Computed values

Sr2SnSb2 [P4/mbm, #127]
functional: r²SCAN+rVV10
EFG tensor eigenvalue Vzz for Sb: -30.5 ×10²¹ V/m²
antimony electric field gradient (EFG) asymmetry parameter: 0.64
absolute value of eQV_zz/h at the antimony nucleus: 400 MHz
frequency of the uppermost Sb NQR line: 112 MHz

Ba2Cu2AmNbO8 [P4/mmm]
functional: r²SCAN+U
EFG tensor eigenvalue Vzz for Ba: 3.94 ×10²¹ V/m²
barium electric field gradient (EFG) asymmetry parameter: 0.01
absolute value of eQV_zz/h at the barium nucleus: 22.5 MHz
frequency of the uppermost Ba NQR line: 11.2 MHz
EFG tensor eigenvalue Vzz for Cu: -10.6 ×10²¹ V/m²
copper electric field gradient (EFG) asymmetry parameter: 0.02

Zr2CoPTe [P63/mmc]
functional: r2SCAN
EFG tensor eigenvalue Vzz for Zr: -0.99 ×10²¹ V/m²
zirconium electric field gradient (EFG) asymmetry parameter: 0.00
absolute value of eQV_zz/h at the zirconium nucleus: 4.23 MHz
frequency of the uppermost Zr NQR line: 1.27 MHz
EFG tensor eigenvalue Vzz for Co: -0.70 ×10²¹ V/m²
cobalt electric field gradient (EFG) asymmetry parameter: 0.00

RbSCN [Pnma, #62]
functional: r²SCAN+rVV10
EFG tensor eigenvalue Vzz for N: -4.45 ×10²¹ V/m²
nitrogen electric field gradient (EFG) asymmetry parameter: 0.03
absolute value of eQV_zz/h at the nitrogen nucleus: 2.20 MHz
frequency of the uppermost N NQR line: 1.67 MHz
EFG tensor eigenvalue Vzz for S: 21.9 ×10²¹ V/m²
sulfur electric field gradient (EFG) asymmetry parameter: 0.00

TlSrPSe4 [P21/m, #11]
functional: r²SCAN+rVV10
EFG tensor eigenvalue Vzz for Tl: 4.43 ×10²¹ V/m²
thallium electric field gradient (EFG) asymmetry parameter: 0.51
EFG tensor eigenvalue Vzz for Sr: -3.01 ×10²¹ V/m²
strontium electric field gradient (EFG) asymmetry parameter: 0.70
absolute value of eQV_zz/h at the strontium nucleus: 22.2 MHz
frequency of the uppermost Sr NQR line: 3.54 MHz

LaPd4In2Sn [R-3m, #166]
functional: r2SCAN
EFG tensor eigenvalue Vzz for La: -2.66 ×10²¹ V/m²
lanthanum electric field gradient (EFG) asymmetry parameter: 0.00
absolute value of eQV_zz/h at the lanthanum nucleus: 13.3 MHz
frequency of the uppermost La NQR line: 2.84 MHz
EFG tensor eigenvalue Vzz for In: 10.1 ×10²¹ V/m²
indium electric field gradient (EFG) asymmetry parameter: 0.00

Hf5MnSb2 [I4/mcm, #140]
functional: r2SCAN
EFG tensor eigenvalue Vzz for Mn: -0.10 ×10²¹ V/m²
manganese electric field gradient (EFG) asymmetry parameter: 0.00
absolute value of eQV_zz/h at the manganese nucleus: 0.786 MHz
frequency of the uppermost Mn NQR line: 0.236 MHz
EFG tensor eigenvalue Vzz for Sb: 14.4 ×10²¹ V/m²
antimony electric field gradient (EFG) asymmetry parameter: 0.82

Ba3Rh2Ga9 [Immm, #71]
functional: r2SCAN
EFG tensor eigenvalue Vzz for Rh: 5.16 ×10²¹ V/m²
rhodium electric field gradient (EFG) asymmetry parameter: 0.09

Mg5Ga4Bi [P4/mmm]
functional: r2SCAN
EFG tensor eigenvalue Vzz for Bi: -27.0 ×10²¹ V/m²
bismuth electric field gradient (EFG) asymmetry parameter: 0.00
absolute value of eQV_zz/h at the bismuth nucleus: 275 MHz
frequency of the uppermost Bi NQR line: 45.8 MHz

CrSbBr6 [C2, #5]
functional: r²SCAN+U+rVV10
EFG tensor eigenvalue Vzz for Cr: -0.30 ×10²¹ V/m²
chromium electric field gradient (EFG) asymmetry parameter: 0.18
absolute value of eQV_zz/h at the chromium nucleus: 1.07 MHz
frequency of the uppermost Cr NQR line: 0.539 MHz
EFG tensor eigenvalue Vzz for Sb: 1.08 ×10²¹ V/m²
antimony electric field gradient (EFG) asymmetry parameter: 0.48

PtSnS [Pca21]
functional: r2SCAN
EFG tensor eigenvalue Vzz for Sn: 20.3 ×10²¹ V/m²
tin electric field gradient (EFG) asymmetry parameter: 0.03
EFG tensor eigenvalue Vzz for S: -1.46 ×10²¹ V/m²
sulfur electric field gradient (EFG) asymmetry parameter: 0.72
absolute value of eQV_zz/h at the sulfur nucleus: 2.44 MHz
frequency of the uppermost S NQR line: 1.32 MHz

Cs2CaPuO6 [Fm-3m, #225]
functional: r2SCAN
EFG tensor eigenvalue Vzz for Cs: 0.00 ×10²¹ V/m²
EFG tensor eigenvalue Vzz for Ca: 0.00 ×10²¹ V/m²
EFG tensor eigenvalue Vzz for Pu: 0.00 ×10²¹ V/m²
EFG tensor eigenvalue Vzz for O: 5.58 ×10²¹ V/m²
oxygen electric field gradient (EFG) asymmetry parameter: 0.00
absolute value of eQV_zz/h at the oxygen nucleus: 3.45 MHz